Y3ZnGa (Cmcm) by r²SCAN → energy above the hull (EAH) 54 meV per atom, E_coh 3.77 eV/atom, electronic density of states at the Fermi level N(EF) 0.62 per eV per atom, bare electronic specific heat coefficient γ 7.30 mJ/(mol K²), density 5.36 g cm⁻³
Al21Pd8 (I41/a, No. 88) by r²SCAN → energy above the hull (EAH) 0.0 meV per atom, E_coh 4.29 eV/atom, electronic density of states at the Fermi level N(EF) 0.23 per eV per atom, bare electronic specific heat coefficient γ 16.0 mJ/(mol K²), density 5.23 g cm⁻³